{"compound": "BaCa2S8Sr", "space_group": "P2, No. 3", "method": "HSE06 hybrid DFT", "mean bond length at the Sr site for 8-fold coordination [Å]": 3.072, "mean bond length at the Ba site for 8-fold coordination [Å]": 3.151}